Within r2SCAN, Ca2Rh3IrAs4 [P-4m2] is found to have an energy above the convex hull of 62 meV per atom, an energy of cohesion of 4.70 eV per atom, an electronic density of states at the Fermi level N(E_F) of 0.43 per eV per atom, a bare Sommerfeld coefficient of 10.0 mJ/(mol K²), a mass density of 8.19 g/cm^3 and a SOC-corrected formation energy of -0.786 eV per atom.